Calculated properties

We ran r2SCAN+rVV10 on Rb2Hg2Te2S in C2/m and found that its distance to the convex hull is 26 meV/atom, its cohesive energy (E_coh) is 2.33 eV per atom, its theoretical density is 5.88 g/cm³ and its SOC-corrected formation energy is -0.727 eV per atom.